Cd₄Rb₂Cs₂Sb₃As (I4mm); MACE-MPA-0 (machine-learned potential); volume of the unit cell (24 atoms) 870.8 Å³
SnFeMn₂ (Ama2); PBE; volume of the conventional unit cell (16 atoms) 220.5 Å³
NaLaSn2O6 (R3); SevenNet-l3i5 (machine-learned potential); unit-cell volume (hexagonal axes) 399.5 Å³; number of atoms in the cell 30
Sr2ZnH6 (Fm-3m); r2SCANh; unit cell volume (36 atoms) 423.0 Å³; volume per atom 11.75 Å³
Sn₅O₆ (P2₁/c); r²SCAN; unit cell volume 390.3 Å³; number of formula units Z 2
IrSn (P21/c); HSE12s; cell volume (Z = 4) 138.3 Å³
MgHfN2 (R-3m); HSE06; conventional cell volume (hexagonal axes, Z = 3) 133.0 Å³
Nd₂B₈O₁₅ (P2/c); r²SCAN; unit cell volume 425.5 Å³; number of formula units Z 2; volume per atom 8.510 Å³
AlZnFeMn (Pmmm); HSE06; volume of the unit cell (Z = 1) 57.36 Å³
AuCd (P213); r²SCAN; conventional cell volume (Z = 4) 154.5 Å³; volume per atom 19.31 Å³
IrScLa (P4/nmm); PBEsol; cell volume (Z = 2) 138.2 Å³
HfTi6C2N5 (R3m); MACE-MPA-0 (machine-learned potential); unit cell volume (hexagonal axes, 42 atoms) 423.9 Å³
TiSeTe (P6₃mc); PBE+D3(BJ); unit cell volume (Z = 2) 142.5 Å³; volume per atom 23.75 Å³
GeBrF (Pnma); r2SCAN+rVV10; cell volume V 275.5 Å³; number of atoms in the cell 12
CdHgZn2Te4 (R3m); SevenNet-0 (machine-learned potential); unit cell volume (hexagonal axes) 789.6 Å³; number of formula units Z 3; volume per atom 32.90 Å³
Sn₂Ti₃Zr₃Si (P-62m); HISS; volume of the unit cell (Z = 1) 175.9 Å³